Computed values

compound, symmetry, functional, result
Na2La14Ge7Te8, "C2/m, #12", r²SCAN, unit cell volume (Z = 2) 2110 Å³
Ni3Ag2Ge, "P-3, #147", r2SCAN+rVV10, unit cell volume (Z = 3) 238.0 Å³
Pt2Al, "Pnma, #62", r²SCAN, cell volume 175.1 Å³; number of formula units Z 4
NiSi3P4, "P-43m, #215", r²SCAN, cell volume V (8 atoms) 138.6 Å³